crystal & space group & case & method & remark & result \\
\hline
HfNiZr & Fmmm & - & r2SCAN, for the best-conducting or the mean polarisation & above a zero of ε1 at 0.18 eV that is too damped to count & energy ħω_pl of the lowest plasma resonance (highest-conductivity or mean polarisation) 17.72 eV \\
ZrMn6Ge5Si & P-6m2 & double counting: fixed, kelvin: 600 & PBEsol+DMFT at 600 K with a fixed double counting & - & smaller of the magnetic-ion shares of the valence and conduction band edge states in DMFT, taken as 0 when no gap exists or a wide band sets it 0.0 % \\
bismuth dioxide & C2/c & - & LDA & - & magnetic moment 0.0 μB/atom \\
Sr2PBr & R-3m & - & PET-MAD-S 1.6 (machine-learned potential) & - & lowest optical phonon frequency at Γ (imaginary shown as negative) 69.69 cm^-1; average lattice thermal conductivity at room temperature 1.707 W/(m·K); lattice thermal conductivity κ⊥ (normal to c) at room temperature 1.943 W/(m·K); κL along the c axis at room temperature 1.236 W/(m·K); orientation-averaged phonon thermal conductivity at room temperature for isotopically pure material 1.717 W/(m·K) \\